orthorhombic CsIO₃ (cesium iodate) [Pmn2₁] / DFT-r2SCAN / strongest infrared line: 742 cm-1 / strongest infrared line's intensity: 671 km/mol / total infrared intensity: 1921 km/mol / highest polar longitudinal frequency: 808 cm-1